First-principles data

At the r2SCAN level, Ca3N4 [C2/m] shows a resistivity times mean free path along worst axis of 279 ×10⁻¹⁶ Ω m².
At the r2SCAN level, Pt6ZnGa8 [R-3] shows a states at Fermi level with spin-orbit coupling of 0.22 per eV per atom.
According to r2SCAN, RbGa3 [I-4m2] has a largest shear thickness coupling k2 of 0.2 %, a largest clamped film e31f of 0.15 C/m² and a largest harvesting figure of 0.08 GPa.
According to r2SCAN, BiPdTeO6 [P-31c] has an energy above hull of 7 meV/atom, a cohesive energy of 3.83 eV/atom, a density of 7.42 g/cm³ and a formation energy with spin-orbit coupling of -0.907 eV/atom.